{"compound": "TiScAgS4", "space_group": "Imma, orthorhombic", "system": "calculated at 300 K", "method": "r2SCAN meta-GGA", "heat capacity at constant volume (Cv) [MJ/(m³ K)]": 1.82, "third-order force as a percentage of the second-order force for classical thermal displacements": 20}
{"compound": "YO(NO3) (yttrium oxynitrate)", "space_group": "Pcca, orthorhombic", "system": "calculated at 300 K", "method": "r2SCAN+rVV10", "heat capacity at constant volume (Cv) [MJ/(m³ K)]": 2.40}
{"compound": "Fe(SO4)F (iron fluorosulfate)", "space_group": "C2/c, monoclinic", "system": "calculated at 600 K", "method": "r2SCAN+U", "heat capacity at constant volume (Cv) [MJ/(m³ K)]": 3.04}
{"compound": "alpha-strontium cyanamide", "space_group": "Pnma, orthorhombic", "system": "calculated at 300 K", "method": "r2SCAN meta-GGA", "heat capacity at constant volume (Cv) [MJ/(m³ K)]": 1.74}
{"compound": "K3Lu(PO4)2", "space_group": "P21/m", "system": "at 300 K", "method": "r2SCAN meta-GGA", "heat capacity at constant volume (Cv) [MJ/(m³ K)]": 2.08}
{"compound": "BaPd(PO4)2", "space_group": "C2/m", "system": "at 300 K", "method": "r2SCAN meta-GGA", "heat capacity at constant volume (Cv) [MJ/(m³ K)]": 2.06}
{"compound": "Cs2Al2O9P2", "space_group": "P-1, triclinic", "system": "calculated at 300 K", "method": "r2SCAN meta-GGA", "heat capacity at constant volume (Cv) [MJ/(m³ K)]": 1.66}